magnesium lanthanum nickel antimonide MgLaNi$_2$Sb$_2$ in P-3m1, trigonal | HSE06 hybrid DFT | bulk modulus: 93 GPa
zirconium iridium germanide Zr$_6$IrGe$_2$ in P-62m, hexagonal | r2SCAN meta-GGA | bulk modulus: 128 GPa